First-principles data

crystal  symmetry  case  theory  result
MnFe₃C₄  No. 25  -  HISS  calculated electronic band gap 0.00 eV
rhombohedral aluminum carbide  -  -1% (101̄0) biaxial strain  r2SCAN meta-GGA  E_strain 2.796 meV/atom; mean in-plane stress (negative in compression) -3.956 GPa
Zn6VO4(PO4)3  P1  -  r2SCAN meta-GGA  rate of change of the band gap with pressure -3.1 meV/GPa; calculated change in band gap per unit volumetric strain 0.10 eV; calculated dE_g^dir/d ln V 0.15 eV; bulk modulus of elasticity 33.2 GPa
Cs₂KSn₂Br₇  No. 139  Sn-119 Mossbauer data  r2SCAN+rVV10  Sn isomer shift δ (vs. CaSnO₃ or SnO₂) 4.06 mm/s; nuclear quadrupole splitting of Sn 0.04 mm/s; Vzz(Sn) -0.47 ×10²¹ V/m²; tin electric field gradient (EFG) asymmetry parameter 0.00